Computed values

Within r²SCAN+rVV10, BiIn₂GaS₆ (P2₁/m, monoclinic) is found to have a rigid-layer exfoliation energy of 94.5 meV/Å^2, a bulk interlayer spacing of 9.98 angstrom and a minimum interatomic separation between neighbouring layers of 3.11 angstrom.